When tetragonal Cs₂PbI₂Br₂ [I4/mmm, tetragonal] is calculated with r2SCAN+rVV10 shifted to the HSE06 gap, the calculated optical absorption onset relative to E_g is 0.01 eV, the E_onset (direct absorption, α = 10/μm) is 3.63 eV, the direct-transition absorption coefficient α(589 nm) is 0.00 per μm and the ideal solar conversion efficiency of a 0.5 micron thick PV cell without phonon-assisted absorption is 9.2 %.

We ran r2SCAN+rVV10 shifted to the HSE06 gap on monoclinic KTl₃U₂S₆ [C2/m, monoclinic] and found that its calculated optical absorption onset relative to E_g is 0.03 eV, its E_onset (direct absorption, α = 10/μm) is 2.49 eV, its direct-transition absorption coefficient α(589 nm) is 0.047 per μm and its ideal solar conversion efficiency of a 0.5 micron thick PV cell without phonon-assisted absorption is 14.4 %.

We ran r2SCAN shifted to the HSE06 gap on LiInZrS4 [Imma] and found that its calculated optical absorption onset relative to E_g is 0.15 eV, its E_onset (direct absorption, α = 10/μm) is 2.57 eV, its direct-transition absorption coefficient α(589 nm) is 0.00 per μm and its ideal solar conversion efficiency of a 0.5 micron thick PV cell without phonon-assisted absorption is 17.0 %.

When monoclinic Fe₂O(PO₄) [C2/c, monoclinic] is calculated with r2SCAN+U shifted to the HSE06 gap, the calculated optical absorption onset relative to E_g is 0.15 eV, the E_onset (direct absorption, α = 10/μm) is 0.99 eV, the direct-transition absorption coefficient α(589 nm) is 1.9 per μm and the ideal solar conversion efficiency of a 0.5 micron thick PV cell without phonon-assisted absorption is 22.7 %.

We ran r2SCAN+U shifted to the HSE06 gap on monoclinic Cs₂SrCo₃F₁₂ [C2/m, monoclinic] and found that its calculated optical absorption onset relative to E_g is 0.01 eV, its E_onset (direct absorption, α = 10/μm) is 4.72 eV, its direct-transition absorption coefficient α(589 nm) is 0.00 per μm and its ideal solar conversion efficiency of a 0.5 micron thick PV cell without phonon-assisted absorption is 11.1 %.

We ran r2SCAN shifted to the HSE06 gap on monoclinic Al₄Pu₄O₁₁ [Pm, monoclinic] and found that its calculated optical absorption onset relative to E_g is 0.05 eV, its E_onset (direct absorption, α = 10/μm) is 1.31 eV and its ideal solar conversion efficiency of a 0.5 micron thick PV cell without phonon-assisted absorption is 31.4 %.

When K3AuGe4 [Pmmn] is calculated with r2SCAN shifted to the HSE06 gap, the calculated optical absorption onset relative to E_g is 0.32 eV, the E_onset (direct absorption, α = 10/μm) is 1.58 eV and the ideal solar conversion efficiency of a 0.5 micron thick PV cell without phonon-assisted absorption is 23.9 %.

When trigonal LiNpBe₂H₈ [P3̄m1, trigonal] is calculated with r2SCAN shifted to the HSE06 gap, the calculated optical absorption onset relative to E_g is 0.03 eV, the E_onset (direct absorption, α = 10/μm) is 3.86 eV, the direct-transition absorption coefficient α(589 nm) is 0.00 per μm and the ideal solar conversion efficiency of a 0.5 micron thick PV cell without phonon-assisted absorption is 11.4 %.

When orthorhombic Tl₃ICl₂ [Immm, orthorhombic] is calculated with r2SCAN+rVV10 shifted to the HSE06 gap, the calculated optical absorption onset relative to E_g is 0.14 eV, the E_onset (direct absorption, α = 10/μm) is 3.69 eV, the direct-transition absorption coefficient α(589 nm) is 0.00 per μm and the ideal solar conversion efficiency of a 0.5 micron thick PV cell without phonon-assisted absorption is 8.1 %.

We ran r2SCAN+U shifted to the HSE06 gap on GaV2O5 [C2/c] and found that its calculated optical absorption onset relative to E_g is 0.10 eV, its E_onset (direct absorption, α = 10/μm) is 2.17 eV, its direct-transition absorption coefficient α(589 nm) is 3.6 per μm and its ideal solar conversion efficiency of a 0.5 micron thick PV cell without phonon-assisted absorption is 19.5 %.

When trigonal AlGeP [P3m1, trigonal] is calculated with r2SCAN shifted to the HSE06 gap, the calculated optical absorption onset relative to E_g is 0.51 eV, the E_onset (direct absorption, α = 10/μm) is 2.87 eV, the direct-transition absorption coefficient α(589 nm) is 3.4 per μm and the ideal solar conversion efficiency of a 0.5 micron thick PV cell without phonon-assisted absorption is 17.1 %.

When triclinic C₂₀H₁₀Cl₂N₂O₂ [P1̄, triclinic] is calculated with r2SCAN+rVV10 shifted to the HSE06 gap, the calculated optical absorption onset relative to E_g is 0.14 eV, the E_onset (direct absorption, α = 10/μm) is 2.22 eV, the direct-transition absorption coefficient α(589 nm) is 0.00 per μm and the ideal solar conversion efficiency of a 0.5 micron thick PV cell without phonon-assisted absorption is 12.8 %.